| compound | symmetry | system | theory | remark | result |
|---|---|---|---|---|---|
| CsGeO6Cl | P312 | +0.8% uniaxial strain along [11-20] | r²SCAN0 | - | computed band gap 5.24 eV |
| Au$_2$CaMg | P4/mmm | - | HISS | - | volume 21.1 Å³ per atom |
| BaF$_6$Mo | R$\bar{3}$m | (11$\bar{2}$0)-oriented surface, slab thickness = 3.7 Å | DFT (r2SCAN) | - | surface electron affinity 4.63 eV |
| TiSiO4 | F-43m | Al on Si's site | hybrid DFT (HSE06) | further charges may be stable | transition level above valence band (0/-1) 0.96 eV; transition level below conduction band (0/-1) 4.89 eV |
| Cs$_3$SnTe$_3$ | C2/c | - | r²SCAN+rVV10 shifted to the HSE06 gap | - | refractive index at 589 nm (along b) 2.62; refractive index at 589 nm (at 8° from a) 3.19; refractive index at 589 nm (nearly perpendicular to the ab plane) 3.18 |
| Na2CdCl4 | Pbam | - | DFT (r2SCAN) | - | mean phonon frequency (Na) 135 cm-1; mean phonon frequency (Cd) 99 cm-1; mean phonon frequency (Cl) 151 cm-1 |
| 4H-barium ruthenium trioxide | - | evaluated at temperature T = 600 K | DFT (r2SCAN) | - | median free path (heat carriers) 5.7 nm; median speed (heat carriers) 2.2 km/s; median lifetime (heat carriers) 2.8 ps |
| AgBHg$_2$SSe$_3$ | Pmn2$_1$ | - | DFT (PBEsol) | - | volume 22.6 Å³ per atom |